hybrid DFT (HSE06) predicts that Pt3HfO8 in P2/m has a calculated bandgap energy of 1.59 eV.
r2SCAN+U gives Ca2NiTeO6 in P21/c (at 600 K) a 3rd-order/2nd-order force ratio in percent for thermal displacements with classical statistics of 20, a percentage contribution of four-phonon processes to the scattering of heat-carrying phonons of 14 and an off-diagonal contribution to lattice thermal conductivity in percent of 22.
r2SCAN+rVV10 gives Sb substituting for Se (site 3 of 4) in Ta3RuSe8 in Cm (1 in 16) a lattice constant a of 6.765 Å, a lattice parameter b of 26.16 Å, a c-axis lattice parameter of 3.459 Å, a ⟨d⟩ from the doped site to its 3 NNs of 2.840 Å and an atomic volume change ΔΩ/Ω0 of 1.920 %.
r2SCAN+U gives CuCr3(PO4)4 in Pm an energy above the convex hull of 41 meV per atom and a theoretical density of 3.89 g/cc.
PBEsol+DMFT at 600 K with a fixed double counting, paramagnetic predicts that HfVMo in Imma has a paramagnetic DMFT band gap of 0.0 eV, a DMFT mass enhancement of 1.20, a γ per formula unit (DMFT) of 10.0 mJ/(mol K²), a largest unscreened (instantaneous) local moment along one axis within DMFT of 1.88 Bohr magnetons and a largest long-lived local moment along one axis in paramagnetic DMFT of 0.30 Bohr magnetons.
DFT (r2SCAN) gives CaCu2Zn10 in Fmmm a stiffness coefficient c11 of 142 GPa, a stiffness coefficient c12 of 60.2 GPa, a stiffness coefficient c13 of 61.0 GPa, a stiffness coefficient c22 of 137 GPa, a stiffness coefficient c23 of 69.2 GPa and a stiffness coefficient c33 of 142 GPa.
r2SCAN+rVV10 and r2SCAN predicts that Ag2ZnSiTe4 in I-4 has a frequency of the strongest IR mode of 336 cm-1, an intensity of the strongest infrared line of 499 km/mol, a sum of infrared (IR) band intensities of 1149 km/mol and a highest polar LO phonon frequency of 347 cm-1.
DFT (r2SCAN) gives gadolinium copper oxide in Cmce (T = 300 K) a 3rd-order/2nd-order force ratio in percent for thermal displacements with classical statistics of 16, a percentage contribution of four-phonon processes to the scattering of heat-carrying phonons of 11 and an off-diagonal contribution to lattice thermal conductivity in percent of 6.
DFT (r2SCAN) predicts that Fe2AlSi in P4/mmm has a normalized volume derivative of the magnetic moment, (V/M)(dM/dV) of 1.46 and a bulk modulus −V(∂P/∂V) of 231 GPa.
DFT (r2SCAN) gives Pa3Tc2PdSn3 in P-62m a degree of current spin polarization (negative when minority-spin dominated) of 0.00 %, a lowest intraband plasma frequency over all polarization directions of 1.92 eV, an ωp (maximum over directions) of 2.11 eV, a resistivity–MFP product of 26.9 10⁻¹⁶ Ω m², a ρ0λ along the optimal transport axis of 25.7 10⁻¹⁶ Ω m² and a ρλ figure of merit along the least favorable axis of 29.7 10⁻¹⁶ Ω m².
SOGGA11 gives Ni4AgSn2Sb in I4/mmm an E_form of 0.04 eV per atom.
r2SCAN+rVV10 gives La3CBr5 in C2/c a calculated min. direct gap of 2.52 eV.